Computed values

DFT-r2SCAN gives Zn2TbPN4 (I-42m) a mean Bader basin volume (Tb) of 14.3 Å³, a mean Bader basin volume (Zn) of 10.1 Å³, a mean Bader basin volume (P) of 3.5 Å³ and a mean Bader basin volume (N) of 13.0 Å³.